Simulation summary

[GGA-PBEsol] Gd2S3-type Sc2O3: cell volume V = 202.7 Å³, number of formula units Z = 4
[PET-OMat-S (machine-learned potential)] Ta2O5 (C2/m): cell volume V (14 atoms) = 260.9 Å³
[MACE-MPA-0 (machine-learned potential)] Ba2Zn2Al (C2/m): cell volume V = 604.8 Å³, number of formula units Z = 4, volume per atom = 30.24 Å³
[r2SCAN+rVV10] 2H-MoTe2 (P63/mmc): cell volume V = 154.7 Å³, number of atoms in the cell = 6
[SG4] Sb2Ge2O7 (C2/m): cell volume V (Z = 2) = 293.2 Å³
[r²SCAN] Dy5Ge3C (P63/mcm): cell volume V (Z = 2) = 401.6 Å³
[SevenNet-0+D3(BJ) (machine-learned potential)] t-ZrO2: cell volume V (6 atoms) = 68.82 Å³, volume per atom = 11.47 Å³
[GGA-PBEsol] BaCa7Pb16 (Pm): cell volume V = 732.7 Å³, number of formula units Z = 1
[GGA-PBE] Sr3Ga3SiGe2H3 (R3): cell volume V (hexagonal axes, Z = 3) = 710.3 Å³, volume per atom = 19.73 Å³
[HSE] Cd4Sb2Se (I4/mmm): cell volume V = 415.5 Å³, number of atoms in the cell = 14
[r²SCAN] Ni2PtAl3 (Cmmm): cell volume V (Z = 2) = 152.4 Å³, volume per atom = 12.70 Å³
[r2SCAN+D3(BJ)-ATM] Ti3Te2 (I4/mmm): cell volume V (10 atoms) = 217.7 Å³